First-principles data

At the AM05 level, orthorhombic W<sub>3</sub>S<sub>8</sub>O in #65 (at p = 6 GPa) shows a DOS within ~0.4 eV of E<sub>F</sub> of 0.540 states/eV per atom. At the DFT (r2SCAN) level, trigonal W<sub>3</sub>Mo<sub>3</sub>Cr<sub>2</sub>N<sub>8</sub> in #156 shows a DOS within ~0.4 eV of E<sub>F</sub> of 0.493 states/eV per atom.